First-principles data

| Compound | Symmetry | Method | Result |
|---|---|---|---|
| ordered Sc0.5Ga0.5N | R-3m, #166 | rSCAN | unit cell volume (hexagonal axes) 124.7 Å³; number of atoms in the cell 12 |
| Al1 In1 | Cmcm, #63 | GAM | conventional cell volume 167.0 Å³; number of formula units Z 4 |
| ordered Hf0.25Ti0.75GaSb | I4mm, #107 | r²SCAN | cell volume (24 atoms) 474.8 Å³; volume per atom 19.78 Å³ |
| In4 Pd2 Sc3 | P-6, #174 | HISS+SOC | volume of the conventional unit cell (9 atoms) 182.7 Å³ |